DFT results

Calculations on a S–S defect pair (SN–SN) in GaN (gallium mononitride) with r²SCAN yield a binding energy of the complex for (S_N–S_N)^2+ formed from S_N^+ + S_N^+ (energy released on pairing) of -0.50 eV.
Calculations on Cu2F7SrTl2 (I4/mmm) with HSE yield a calculated E_gap of 0.3 eV.